Computed values

Y$_5$PdZn$_4$ (#123) / DFT-r2SCAN / unscreened intraband plasma energy 3.75 eV / smallest eigenvalue of the unscreened plasma frequency tensor 2.98 eV / lowest bulk plasmon energy 12.28 eV / negative of the ratio of the real to the imaginary part of the permittivity at 633 nm 0.04 / solar energy absorption of an opaque layer 46 % / daylight transmission at 10 nm thickness 32 %
Sc$_3$Zr$_2$NbN$_6$ (#12) / DFT-r2SCAN / unscreened intraband plasma energy 5.24 eV / smallest eigenvalue of the unscreened plasma frequency tensor 4.52 eV / lowest bulk plasmon energy 14.58 eV / negative of the ratio of the real to the imaginary part of the permittivity at 633 nm 2.0 / solar energy absorption of an opaque layer 35 % / daylight transmission at 10 nm thickness 71 %
Ca3RhZn8 (R3m) / DFT-r2SCAN / unscreened intraband plasma energy 3.40 eV / lowest bulk plasmon energy 12.38 eV / negative of the ratio of the real to the imaginary part of the permittivity at 633 nm 0.35 / solar energy absorption of an opaque layer 34 % / daylight transmission at 10 nm thickness 25 % / width of the photon-energy range with hyperbolic dispersion 0.00 eV
Li$_2$NiSi$_3$ (#194) / DFT-r2SCAN / unscreened intraband plasma energy 3.22 eV / smallest eigenvalue of the unscreened plasma frequency tensor 2.92 eV / lowest bulk plasmon energy 17.56 eV / solar energy absorption of an opaque layer 42 % / daylight transmission at 10 nm thickness 16 % / width of the photon-energy range with hyperbolic dispersion 0.00 eV
CeRhAsN (P4/nmm) / DFT-r2SCAN / unscreened intraband plasma energy 2.49 eV / smallest eigenvalue of the unscreened plasma frequency tensor 0.75 eV / lowest bulk plasmon energy 15.11 eV / solar energy absorption of an opaque layer 54 % / daylight transmission at 10 nm thickness 28 % / width of the photon-energy range with hyperbolic dispersion 0.02 eV
Ca$_3$ZnGa$_2$ (#65) / DFT-r2SCAN / unscreened intraband plasma energy 6.10 eV / smallest eigenvalue of the unscreened plasma frequency tensor 5.97 eV / lowest bulk plasmon energy 11.48 eV / negative of the ratio of the real to the imaginary part of the permittivity at 633 nm 0.76 / solar energy absorption of an opaque layer 32 % / daylight transmission at 10 nm thickness 37 %
La$_2$Bi$_2$O$_7$ (#227) / DFT-r2SCAN / unscreened intraband plasma energy 1.74 eV / lowest bulk plasmon energy 0.94 eV / width of the transparent region above the plasmon frequency 1.41 eV / solar energy absorption of an opaque layer 80 % / daylight transmission at 10 nm thickness 85 % / interband ε$_2$ averaged over 800–2500 nm 0.27
NiPt$_2$Sn$_4$ (#166) / DFT-r2SCAN / unscreened intraband plasma energy 6.10 eV / smallest eigenvalue of the unscreened plasma frequency tensor 4.48 eV / lowest bulk plasmon energy 14.98 eV / negative of the ratio of the real to the imaginary part of the permittivity at 633 nm 0.12 / solar energy absorption of an opaque layer 36 % / daylight transmission at 10 nm thickness 21 %